Computed values

We ran optB86b-vdW on hexagonal MnPtGa (P63/mmc) and found that its formation energy from the elements is -0.43 eV per atom. We ran r2SCAN+rVV10 on AuBa$_{8}$N$_{2}$ (C2/c) and found that its formation energy from the elements is -0.43 eV per atom. When CdClSbSe$_{2}$ (C2/m) is calculated with MACE-MPA-0 (machine-learned potential), the formation energy from the elements is -0.60 eV per atom. When CoFe$_{3}$Ir$_{4}$Sr$_{8}$ (R3m) is calculated with DFT-LDA (remark: doubtful: it includes the strain energy of another functional's geometry), the formation energy from the elements is 0.01 eV per atom. When Bi$_{2}$CoY$_{6}$ (P$\bar{6}$2m) is calculated with r²SCAN, the formation energy from the elements is -0.55 eV per atom. We ran r²SCAN on Ca2NiRh3Sb4 (P-4m2) and found that its formation energy from the elements is -0.66 eV per atom. When Hf$_{2}$InN (R3m) is calculated with mBEEF (remark: doubtful: it includes the strain energy of another functional's geometry), the formation energy from the elements is -1.08 eV per atom. We ran r²SCAN on Zr2RuOsFe2Sn2 (P-42m) and found that its formation energy from the elements is -0.24 eV per atom. When NiZr2Te2 (R-3m) is calculated with r²SCAN, the formation energy from the elements is -0.56 eV per atom. We ran BEEF-vdW on Co$_{3}$Cr$_{2}$Sn$_{2}$ (R3m) (remark: doubtful: it includes the strain energy of another functional's geometry) and found that its formation energy from the elements is 0.15 eV per atom. We ran GGA-PBEsol on RuV$_{4}$W (P4/mmm) and found that its formation energy from the elements is -0.22 eV per atom. We ran r²SCAN on Cl$_{3}$La$_{3}$O$_{7}$Si$_{2}$ (P2$_{1}$) and found that its formation energy from the elements is -3.32 eV per atom. When Cl$_{6}$Cu$_{2}$Sn (R$\bar{3}$) is calculated with r2SCAN+rVV10, the formation energy from the elements is -0.96 eV per atom. We ran r²SCAN on MnNb$_{6}$Pd (Pm$\bar{3}$) and found that its formation energy from the elements is -0.09 eV per atom. When Heusler GaMn$_{2}$V is calculated with DFT-LDA, the formation energy from the elements is -0.20 eV per atom. When CsPdPaSe3 (P21/m) is calculated with r2SCAN+rVV10, the formation energy from the elements is -1.36 eV per atom. When Cr$_{2}$N$_{5}$Ru$_{2}$V (R3m) is calculated with MACE-MPA-0 (machine-learned potential), the formation energy from the elements is -0.13 eV per atom. When AuCl$_{3}$Mg (R$\bar{3}$) is calculated with PET-OMAD-S (machine-learned potential), the formation energy from the elements is -1.09 eV per atom. We ran PET-OMAD-S (machine-learned potential) on Bi$_{2}$ClS$_{4}$Sc (C2/m) and found that its formation energy from the elements is -1.01 eV per atom. When As$_{4}$Ni$_{2}$Rh$_{2}$Ti$_{3}$ (Pm) is calculated with r²SCAN, the formation energy from the elements is -0.78 eV per atom. When AgAuPtTi (I$\bar{4}$m2) is calculated with HSE, the formation energy from the elements is -0.41 eV per atom. When BS$_{3}$Y$_{4}$ (Cmmm) is calculated with r²SCAN, the formation energy from the elements is -1.89 eV per atom. We ran r2SCAN+rVV10 on molybdenite (MoS$_{2}$) (P6$_{3}$/mmc) and found that its formation energy from the elements is -0.99 eV per atom. As measured, it has a formation enthalpy of -276 kJ/mol. We ran GGA-PBEsol on Sn$_{2}$V (P6$_{2}$22) and found that its formation energy from the elements is 0.07 eV per atom.